At the r2SCAN + SOC level, holes in half-Heusler ThRhSb (remark: The undoped crystal's own electrons and holes change the coefficient by 10 μV/K or more up to 10¹⁹ per cm³ at 900 K, and the second set's often at heavier doping and lower temperature too. Those values hang on the gap, and on giving electrons and holes the same relaxation time. HSE06 gives these bands a gap of 1.15 eV) shows a Seebeck coefficient at 300 K (doping 1e+18 per cm³) of 557 μV/K, a Seebeck coefficient at 300 K (doping 1e+19 per cm³) of 364 μV/K, a Seebeck coefficient at 300 K (doping 1e+20 per cm³) of 194 μV/K and a Seebeck coefficient at 300 K (doping 1e+21 per cm³) of 84 μV/K.
According to HSE06 + SOC, holes in defect-spinel Al2S3 has a Seebeck coefficient at 300 K (doping 1e+18 per cm³) of 631 μV/K, a Seebeck coefficient at 300 K (doping 1e+19 per cm³) of 433 μV/K, a Seebeck coefficient at 300 K (doping 1e+20 per cm³) of 235 μV/K and a Seebeck coefficient at 300 K (doping 1e+21 per cm³) of 44 μV/K.
According to HSE06 + SOC, holes in tetragonal HgZnTe2 [I-42d] has a Seebeck coefficient at 300 K (doping 1e+18 per cm³) of 440 μV/K, a Seebeck coefficient at 300 K (doping 1e+19 per cm³) of 248 μV/K, a Seebeck coefficient at 300 K (doping 1e+20 per cm³) of 91 μV/K and a Seebeck coefficient at 300 K (doping 1e+21 per cm³) of 25 μV/K.
At the HSE06 + SOC level, electrons in monoclinic ZrO2 [P21/c] shows a Seebeck coefficient at 300 K (doping 1e+18 per cm³) of -602 μV/K, a Seebeck coefficient at 300 K (doping 1e+19 per cm³) of -404 μV/K, a Seebeck coefficient at 300 K (doping 1e+20 per cm³) of -213 μV/K and a Seebeck coefficient at 300 K (doping 1e+21 per cm³) of -68 μV/K.
According to HSE06 + SOC, holes in orthorhombic TiSe5 [Cmcm] has a Seebeck coefficient at 300 K (doping 1e+18 per cm³) of 168 μV/K, a Seebeck coefficient at 300 K (doping 1e+19 per cm³) of 167 μV/K and a Seebeck coefficient at 300 K (doping 1e+20 per cm³) of 37 μV/K.
At the r2SCAN + SOC level, holes in tetragonal Mg3BN3 [P4/mmm] (remark: The undoped crystal's own electrons and holes change the coefficient by 10 μV/K or more up to 10¹⁸ per cm³ at 600 K and up to 10¹⁹ at 900 K, and the second set's often at heavier doping and lower temperature too. Those values, of which some even have their sign reversed, hang on the gap, and on giving electrons and holes the same relaxation time. r2SCAN usually makes a gap too narrow. HSE06 gives these bands a gap of 1.26 eV) shows a Seebeck coefficient at 300 K (doping 1e+18 per cm³) of 710 μV/K, a Seebeck coefficient at 300 K (doping 1e+19 per cm³) of 511 μV/K, a Seebeck coefficient at 300 K (doping 1e+20 per cm³) of 313 μV/K and a Seebeck coefficient at 300 K (doping 1e+21 per cm³) of 124 μV/K.
At the r2SCAN + SOC level, holes in Zr(SO4)2 [Pnma] (remark: The holes are so heavy that they may hop rather than move in bands, which the calculation assumes) shows a Seebeck coefficient at 300 K (doping 1e+18 per cm³) of 762 μV/K, a Seebeck coefficient at 300 K (doping 1e+19 per cm³) of 564 μV/K, a Seebeck coefficient at 300 K (doping 1e+20 per cm³) of 367 μV/K and a Seebeck coefficient at 300 K (doping 1e+21 per cm³) of 179 μV/K.
At the HSE06 + SOC level, holes in Ruddlesden-Popper Ba3Zr2S7 [I4/mmm] shows a Seebeck coefficient at 300 K (doping 1e+18 per cm³) of 555 μV/K, a Seebeck coefficient at 300 K (doping 1e+19 per cm³) of 358 μV/K, a Seebeck coefficient at 300 K (doping 1e+20 per cm³) of 176 μV/K and a Seebeck coefficient at 300 K (doping 1e+21 per cm³) of 91 μV/K.
According to HSE06 + SOC, n-type carriers in trigonal CaZn2P2 [P-3m1] has a Seebeck coefficient at 300 K (doping 1e+18 per cm³) of -516 μV/K, a Seebeck coefficient at 300 K (doping 1e+19 per cm³) of -320 μV/K, a Seebeck coefficient at 300 K (doping 1e+20 per cm³) of -141 μV/K and a Seebeck coefficient at 300 K (doping 1e+21 per cm³) of -39 μV/K.
At the HSE06 + SOC level, holes in orthorhombic SbSeI [Pnma] shows a Seebeck coefficient at 300 K (doping 1e+18 per cm³) of 680 μV/K, a Seebeck coefficient at 300 K (doping 1e+19 per cm³) of 482 μV/K, a Seebeck coefficient at 300 K (doping 1e+20 per cm³) of 287 μV/K and a Seebeck coefficient at 300 K (doping 1e+21 per cm³) of 107 μV/K.
According to r2SCAN + SOC, n-type carriers in rhombohedral Au3AsS3 [R3c] has a Seebeck coefficient at 300 K (doping 1e+18 per cm³) of -475 μV/K, a Seebeck coefficient at 300 K (doping 1e+19 per cm³) of -287 μV/K, a Seebeck coefficient at 300 K (doping 1e+20 per cm³) of -153 μV/K and a Seebeck coefficient at 300 K (doping 1e+21 per cm³) of -40 μV/K.
At the r2SCAN + SOC level, n-type carriers in orthorhombic ScNbPt2Sn2 [Pmn2_1] (remark: The undoped crystal's own electrons and holes change the coefficient by 10 μV/K or more up to 10¹⁸ per cm³ at 600 K and up to 10¹⁹ at 900 K, and the second set's often at heavier doping and lower temperature too. Those values hang on the gap, and on giving electrons and holes the same relaxation time. HSE06 gives these bands a gap of 0.88 eV) shows a Seebeck coefficient at 300 K (doping 1e+18 per cm³) of -531 μV/K, a Seebeck coefficient at 300 K (doping 1e+19 per cm³) of -335 μV/K, a Seebeck coefficient at 300 K (doping 1e+20 per cm³) of -157 μV/K and a Seebeck coefficient at 300 K (doping 1e+21 per cm³) of -45 μV/K.
At the HSE06 + SOC level, n-type carriers in scotlandite (PbSO3) shows a Seebeck coefficient at 300 K (doping 1e+18 per cm³) of -552 μV/K, a Seebeck coefficient at 300 K (doping 1e+19 per cm³) of -356 μV/K, a Seebeck coefficient at 300 K (doping 1e+20 per cm³) of -178 μV/K and a Seebeck coefficient at 300 K (doping 1e+21 per cm³) of -81 μV/K.
At the HSE06 + SOC level, holes in tetragonal Ba2SrMoO6 [I4/m] shows a Seebeck coefficient at 300 K (doping 1e+18 per cm³) of 801 μV/K, a Seebeck coefficient at 300 K (doping 1e+19 per cm³) of 603 μV/K, a Seebeck coefficient at 300 K (doping 1e+20 per cm³) of 404 μV/K and a Seebeck coefficient at 300 K (doping 1e+21 per cm³) of 205 μV/K.
At the HSE06 + SOC level, holes in RbAu(SO4)2 [P-1] shows a Seebeck coefficient at 300 K (doping 1e+18 per cm³) of 650 μV/K, a Seebeck coefficient at 300 K (doping 1e+19 per cm³) of 452 μV/K, a Seebeck coefficient at 300 K (doping 1e+20 per cm³) of 258 μV/K and a Seebeck coefficient at 300 K (doping 1e+21 per cm³) of 95 μV/K.
According to r2SCAN + SOC, holes in orthorhombic SiSeS [Ima2] has a Seebeck coefficient at 300 K (doping 1e+18 per cm³) of 646 μV/K, a Seebeck coefficient at 300 K (doping 1e+19 per cm³) of 448 μV/K, a Seebeck coefficient at 300 K (doping 1e+20 per cm³) of 253 μV/K and a Seebeck coefficient at 300 K (doping 1e+21 per cm³) of 77 μV/K.
According to r2SCAN + SOC, electrons in KLiYF5 [P21/c] has a Seebeck coefficient at 300 K (doping 1e+18 per cm³) of -437 μV/K, a Seebeck coefficient at 300 K (doping 1e+19 per cm³) of -244 μV/K and a Seebeck coefficient at 300 K (doping 1e+20 per cm³) of -88 μV/K.
According to HSE06 + SOC, holes in InMo3Se3 [P63/m] has a Seebeck coefficient at 300 K (doping 1e+18 per cm³) of 9 μV/K, a Seebeck coefficient at 300 K (doping 1e+19 per cm³) of 14 μV/K and a Seebeck coefficient at 300 K (doping 1e+20 per cm³) of 12 μV/K.
At the HSE06 + SOC level, electrons in As2SO6 [P21212] shows a Seebeck coefficient at 300 K (doping 1e+18 per cm³) of -631 μV/K, a Seebeck coefficient at 300 K (doping 1e+19 per cm³) of -435 μV/K, a Seebeck coefficient at 300 K (doping 1e+20 per cm³) of -251 μV/K and a Seebeck coefficient at 300 K (doping 1e+21 per cm³) of -106 μV/K.
According to r2SCAN + SOC, n-type carriers in rhombohedral CaMgIn4S8 [R3m] has a Seebeck coefficient at 300 K (doping 1e+18 per cm³) of -253 μV/K, a Seebeck coefficient at 300 K (doping 1e+19 per cm³) of -93 μV/K and a Seebeck coefficient at 300 K (doping 1e+20 per cm³) of -25 μV/K.
According to r2SCAN + SOC, n-type carriers in monoclinic Sr2P2Se6 [P2_1/c] has a Seebeck coefficient at 300 K (doping 1e+18 per cm³) of -622 μV/K, a Seebeck coefficient at 300 K (doping 1e+19 per cm³) of -424 μV/K, a Seebeck coefficient at 300 K (doping 1e+20 per cm³) of -231 μV/K and a Seebeck coefficient at 300 K (doping 1e+21 per cm³) of -79 μV/K.
At the r2SCAN + SOC level, electrons in TlNbOBr4 [C2] (remark: The undoped crystal's own electrons and holes change the coefficient by 10 μV/K or more up to 10¹⁸ per cm³ at 900 K, and the second set's often at heavier doping and lower temperature too. Those values hang on the gap, and on giving electrons and holes the same relaxation time. r2SCAN usually makes a gap too narrow. HSE06 gives these bands a gap of 1.71 eV) shows a Seebeck coefficient at 300 K (doping 1e+18 per cm³) of -586 μV/K, a Seebeck coefficient at 300 K (doping 1e+19 per cm³) of -388 μV/K, a Seebeck coefficient at 300 K (doping 1e+20 per cm³) of -190 μV/K and a Seebeck coefficient at 300 K (doping 1e+21 per cm³) of -32 μV/K.
According to HSE06 + SOC, holes in orthorhombic PbBrCl [Pnma] has a Seebeck coefficient at 300 K (doping 1e+18 per cm³) of 624 μV/K, a Seebeck coefficient at 300 K (doping 1e+19 per cm³) of 426 μV/K, a Seebeck coefficient at 300 K (doping 1e+20 per cm³) of 236 μV/K and a Seebeck coefficient at 300 K (doping 1e+21 per cm³) of 100 μV/K.
At the HSE06 + SOC level, n-type carriers in monoclinic PtGeSe3 [C2/m] shows a Seebeck coefficient at 300 K (doping 1e+18 per cm³) of -371 μV/K, a Seebeck coefficient at 300 K (doping 1e+19 per cm³) of -182 μV/K, a Seebeck coefficient at 300 K (doping 1e+20 per cm³) of -50 μV/K and a Seebeck coefficient at 300 K (doping 1e+21 per cm³) of -45 μV/K.